## Ti2TaCo (space group #123)
DFT-r2SCAN results
Fermi-level density of states g(EF) in the presence of SOC: 0.82 per eV per atom
cohesive energy per atom with spin-orbit coupling (SOC): 5.53 eV/atom

## Ca4Al6O12Te (space group #217)
DFT-r2SCAN results
Ca phonon band center: 197 cm-1
Al phonon band center: 494 cm-1
O phonon band center: 474 cm-1
Te phonon band center: 77 cm-1

## In3Zn on amorphous HfO2
DFT-r2SCAN results
remark: a learned potential made the glass
metal work function after separation from the dielectric: 3.96 eV
unrelaxed work of separation: 0.529 J m-2

## Y2PaMoO8 (space group Cmmm)
DFT-r2SCAN results
average QTAIM charge of Y: 2.27 e
average QTAIM charge of Pa: 2.97 e
average QTAIM charge of Mo: 2.62 e
average QTAIM charge of O: -1.27 e

## Li4BaBi2 (space group #166)
r2SCAN+rVV10 results
volume per atom: 25.8 A^3/atom

## Ca2AuP (space group #166)
r2SCAN+rVV10 results
E_above_hull: 109 meV/atom
cohesive energy of the solid: 3.95 eV/atom
density ρ: 4.90 g/cm^3
formation energy E_f calculated with spin–orbit coupling (SOC): -0.979 eV/atom

## WAlO4 (space group #14)
DFT-r2SCAN results
shortest W nearest-neighbor distance: 1.939 angstrom

## BaAcBS4 (space group #11)
DFT-r2SCAN results
electron effective mass along the b axis: 0.72 mₑ
electron m* at 5° relative to the a–b plane normal: 0.75 mₑ
me* (5° from [100]): 1.6 mₑ

## FeB-type ZrGe
DFT-r2SCAN results
shear modulus of elasticity: 75 GPa
modulus of elasticity in tension: 190 GPa

## Ge3TeSe2 (space group #156), tellurium antisite on the selenium site (TeSe), Wyckoff position 1b at (1/3, 2/3, 0.8), growth conditions that minimize the defect formation energy
r2SCAN+rVV10 with HSE06 band edges results
E_form (EF at midgap): 0.13 eV

## Pt8Ni (space group #139), (100) slab, t_film = 4.1 Å
DFT-r2SCAN results
net magnetization: 0.65 μB/atom

## PtAu4 (space group I4/m)
DFT-r2SCAN results
volume per atom: 17.0 A^3/atom

## TiNb3Ga2N2 (space group #156)
DFT-r2SCAN results
Ti–N nearest-neighbor distance: 2.06 angstrom
Nb–N nearest-neighbor distance: 2.19 angstrom
Ti–Ga nearest-neighbor distance: 2.76 angstrom
Nb–Ga nearest-neighbor distance: 2.81 angstrom

## KNaTc2Cl12 (space group R-3m)
DFT-PBEsol results
DOS within ~0.4 eV of EF: 0.818 states/eV per atom

## Cs3Mg2Br5Cl2 (space group #139)
r2SCAN+rVV10 results
average QTAIM charge of Cs: 0.86 e
average QTAIM charge of Mg: 1.73 e
average QTAIM charge of Br: -0.85 e
average QTAIM charge of Cl: -0.88 e

## MgAl2S4 (space group #166), nitrogen substituting for sulfur (NS), Wyckoff 6c, x = 0, y = 0, z = 0.12, in the chemical potential limit that most favors the defect
r2SCAN+rVV10 with HSE06 band edges results
remark: further charges may be stable
E_form (EF at midgap): 1.22 eV